DFT results

When Ba<sub>2</sub>NiPtO<sub>6</sub> (P-3m1, no. 164) is calculated with r2SCAN+U+SOC (remark: The undoped crystal's own electrons and holes change the coefficient by 10 μV/K or more up to 10¹⁹ per cm³ at 900 K, and the second set's often at heavier doping and lower temperature too. Those values, of which some even have their sign reversed, hang on the gap, and on giving electrons and holes the same relaxation time. HSE06 gives these bands a gap of 2.47 eV; The holes are so heavy that they may hop rather than move in bands, which the calculation assumes), the undoped conductivity over relaxation time (a, 600 K) is 0.00010 ×10¹⁸ per Ω m s, the undoped conductivity over relaxation time (a, 900 K) is 0.0077 ×10¹⁸ per Ω m s, the undoped conductivity over relaxation time (c, 600 K) is 0.00012 ×10¹⁸ per Ω m s and the undoped conductivity over relaxation time (c, 900 K) is 0.0095 ×10¹⁸ per Ω m s.
We ran HSE06+SOC on Sn<sub>3</sub>SeS<sub>3</sub> (P2<sub>1</sub>/m, no. 11) and found that its undoped conductivity over relaxation time (third, 300 K) is 0.012 ×10¹⁸ per Ω m s, its undoped conductivity over relaxation time (third, 600 K) is 0.22 ×10¹⁸ per Ω m s and its undoped conductivity over relaxation time (third, 900 K) is 0.79 ×10¹⁸ per Ω m s.